PBEsol run on C15 Ir2Sr finished: unit cell volume = 447.3 Å³, number of atoms in the cell = 24
PET-MAD-S 1.6 (machine-learned potential) run on Tl2YRbI6 (R3) finished: unit cell volume (hexagonal axes) = 1472 Å³, number of atoms in the cell = 30
r2SCAN run on Sn4OsCa (I4/mcm) finished: conventional cell volume = 580.8 Å³, number of atoms in the cell = 24
SevenNet-l3i5+D3(BJ) (machine-learned potential) run on Al4PAs2Sb (Amm2) finished: unit cell volume = 379.0 Å³, number of formula units Z = 2, volume per atom = 23.69 Å³